Computed values

formula & space group & theory & remark & result \\
\hline
ZrAuCuAl & F-43m & EAM (force field) & - & unit cell volume 283.2 Å³; number of formula units Z 4 \\
AsTe2 & P-3m1 & rev-vdW-DF2 & - & cell volume 518.4 Å³; number of formula units Z 6 \\
hafnium germanate & Cmmm & DFT-PBEsol & - & conventional cell volume (12 atoms) 131.1 Å³ \\
MgGaAlSe3Te & P1 & PBEsol+D3(BJ) & - & conventional cell volume (Z = 1) 180.3 Å³; volume per atom 25.75 Å³ \\
CsVTeO6 & P41 & DFT (r2SCAN) & - & volume of the unit cell (Z = 4) 512.3 Å³ \\
ZrWN2 & P-3m1 & PET-OMat-S (machine-learned potential) & - & unit cell volume (4 atoms) 44.72 Å³ \\
Zr2Si3C2Ge3 & R3m & DFT (r2SCAN) & - & unit cell volume (hexagonal axes) 536.9 Å³; number of atoms in the cell 30 \\
Cu2HgO4 & I41/a & r2SCAN+U & - & cell volume 310.2 Å³; number of atoms in the cell 28 \\
hydrogen arsenide & Ama2 & DFT (LDA) & doubtful: it relaxed to a cell whose proportions differ from the given one's by over 8% & cell volume V 202.0 Å³; number of atoms in the cell 16; volume per atom 12.63 Å³ \\
W6S8Te3Se & Cm & rev-vdW-DF2 & - & cell volume V (Z = 2) 737.8 Å³ \\
Rb3TaSe4 & I-43m & hybrid DFT (HSE06) & - & unit cell volume (16 atoms) 594.7 Å³ \\
lanthanum tungsten nitride & C2/m & DFT (r2SCAN) & - & cell volume 320.3 Å³; number of formula units Z 4 \\
Li2ClBr & P-4m2 & vdW-DF3-opt2 & - & volume of the unit cell 89.63 Å³; number of formula units Z 1 \\
K2Sr3O4 & R-3m & r2SCAN+rVV10 & - & unit-cell volume (hexagonal axes, 27 atoms) 500.0 Å³ \\
dimagnesium silicate & Fddd & DFT-PBEsol & - & unit cell volume 585.6 Å³; number of atoms in the cell 56; volume per atom 10.46 Å³ \\
Ga2CO & P3m1 & DFT-PBE & - & volume of the conventional unit cell 51.31 Å³; number of formula units Z 1 \\